First-principles data

At the DFT-r2SCAN level, SrAg$_{9}$Sn$_{2}$ (space group R$\bar{3}$m) shows an interband contribution to ε$_{2}$ at 0.5 eV of 98, an interband contribution to ε$_{2}$ at 0.75 eV of 67, an interband contribution to ε$_{2}$ at 1 eV of 57, an interband contribution to ε$_{2}$ at 1.25 eV of 48, an interband contribution to ε$_{2}$ at 1.5 eV of 31 and an interband contribution to ε$_{2}$ at 2 eV of 13.

At the r²SCAN with HSE06 band edges level, N on the O site (N$_{O}$) in CaZrV$_{2}$O$_{8}$ (space group I$\bar{4}$m2) (Wyckoff 8i, at 0.2 0 0.66 in direct coordinates) (remark: further charges may be stable) shows an E$_{ZPL}$ (electron capture, initial charge 0) of 2.04 eV, a reorganization energy for electron capture by the q = 0 defect of 0.98 eV, a mean phonon energy of the q → q − 1 electron-capture transition with q = 0 of 74 meV, a lower bound on the electron–phonon coupling strength (Huang–Rhys S) for electron capture at defect charge 0 of 13.3, a classical electron capture barrier for charge state 0 of 0.29 eV and a vertical emission energy for radiative electron capture by the 0 state of 1.06 eV.

According to SevenNet-0 (machine-learned potential), Ge7C (space group Cm) (remark: doubtful: it relaxed to a cell whose proportions differ from the given one's by over 8%; without LO-TO splitting) has a top zone-centre optical mode of 529 cm^-1.

According to r²SCAN+rVV10, CsRh2As2 (space group I4/mmm) has an elastic shear modulus of 38 GPa and a Young's modulus E of 93 GPa.

At the r²SCAN+rVV10 level, ScMgIn (space group P6$_{3}$/mmc) shows a computed VBM–CBM gap of 0.00 eV.

According to r²SCAN + SOC, Nowotny–Juza LiZnN (remark: The undoped crystal's own electrons and holes change the coefficient by 10 μV/K or more up to 10¹⁸ per cm³ at 900 K, and the second set's often at heavier doping and lower temperature too. Those values hang on the gap, and on giving electrons and holes the same relaxation time. r2SCAN usually makes a gap too narrow. HSE06 gives these bands a gap of 1.90 eV) has a S$_{undoped}$(600 K) of -569 uV/K and a S$_{undoped}$(900 K) of -349 uV/K.

At the r²SCAN+rVV10 level, LiGeBr3 (space group R3c) shows an energy above hull (E$_{hull}$) of 17 meV per atom, a cohesion energy of 3.04 eV atom⁻¹ and a theoretical density of 3.84 g/cm³.

According to DFT-r2SCAN, Ac$_{3}$Cu$_{2}$GaO$_{9}$ (space group P$\bar{3}$m1) has a spacing between the uppermost valence band and the next one of like spin of 0.71 eV.